DFT results

- Ni3PtAl4 (Im-3m, #229): PBEsol bulk modulus 179 GPa
- K3W2Co4As6 (I4/mmm, #139): r2SCAN formation enthalpy -0.33 eV atom⁻¹
- Ti2Nb3Rh3C (P63/mcm, #193): r2SCAN atomic volume 14.8 Å³ per atom
- NaPF6 (R-3m): r2SCAN ε_inf 1.86, minimum optical vibrational frequency -56 cm⁻¹, top of the phonon spectrum at Γ with the LO–TO correction applied 926 cm⁻¹
- Ca5Ac4C2 (Immm, #71): r2SCAN+rVV10 density ρ 4.40 g/cm³, energy of cohesion 3.82 eV atom⁻¹
- SrTiGeO5 (Cc): at 0 K, r2SCAN largest clamped electro-optic coefficient 64.48 pm/V, maximum clamped electro-optic figure of merit n³r 652.7 pm/V, max. n³r^S/ε (ε parallel to the field) 14.13 pm/V
- cubic cadmium(II) selenide (F-43m, #216), at 3 gigapascals: GW (G0W0 from PBEsol) calculated E_gap 1.34 eV [experimental value: CdSe (zincblende, F-43m) at ambient pressure: band gap = 1.67 eV]
- boron-doped silicon with a dopant concentration of 10^18.8 cm⁻³, grown at 1200 °C under a hydrogen partial pressure of 10^0 bar: HSE (25% exact exchange in Si, 33% in Ge) acceptor binding energy 0.0283 eV
- Ti7Rh9 (Cmm2, #35): r2SCAN, from the Fermi surface average plasma frequency 3.05 eV
- Ba6N3HBr2 (P-3m1, #164): the Bethe-Salpeter equation (on r2SCAN's bands) total oscillator strength of the first bright excitonic transition 0.17 per nm³, singlet–triplet exchange splitting of the lowest exciton 62.3 meV, oscillator strength of the first bright exciton along its strongest polarization direction 0.2 per nm³, lowest singlet exciton binding energy from the Bethe–Salpeter equation 0.341 eV, first bright exciton energy above S_1 254 meV
- cobalt(III) oxyfluoride (Pmn21, #31): r2SCANh calculated smallest direct band-gap energy E_g,dir 2.33 eV, density ρ 5.03 g/cm³
- SiGe (P3m1): PBEsol a-axis length 3.920 Å, unit-cell parameter c 9.585 Å, density ρ 3.933 g/cm³, average nearest-neighbor distance 2.380 Å